DFT (PBE) gives ZrHfSi₂ (#11) a cell volume of 139.8 Å³ and a number of formula units Z of 2.
DFT (PBEsol) predicts that NbLaPb₂S₅O (#25) has a volume of the unit cell of 252.3 Å³ and a number of atoms in the cell of 10.
HSE06 hybrid DFT predicts that PtRu₂ (#15) has a volume of the unit cell (Z = 4) of 165.5 Å³.
PET-MAD-S 1.6 (machine-learned potential) gives TaHf₄N₄ (#87) a cell volume V (Z = 2) of 225.2 Å³.
DFT (PBE) predicts that RuTiBa₂O₆ (#123) has a unit-cell volume (10 atoms) of 131.1 Å³ and a volume per atom of 13.11 Å³.
r2SCAN meta-GGA gives V8WMo4 (Cm) a volume of the conventional unit cell (Z = 2) of 370.2 Å³.
r2SCAN meta-GGA predicts that KRh2As2 (I4/mmm) has a unit cell volume (Z = 2) of 214.4 Å³ and a volume per atom of 21.44 Å³.
r2SCAN meta-GGA predicts that FePO₄ (#5) has a unit-cell volume of 673.9 Å³ and a number of atoms in the cell of 36.
DFT (PBE) gives Zr2TaTiSi8 (Cm) a cell volume of 377.8 Å³, a number of formula units Z of 2 and a volume per atom of 15.74 Å³.
revPBE gives Ga₄InP₅ (#119) a unit cell volume (20 atoms) of 446.7 Å³.
DFT (PBEsol) predicts that chalcopyrite InCuS₂ (#122) has a unit cell volume of 332.5 Å³ and a number of formula units Z of 4.
DFT (PBEsol) gives CuNiSr₂ (#194) a unit cell volume of 230.4 Å³, a number of formula units Z of 2 and a volume per atom of 28.80 Å³.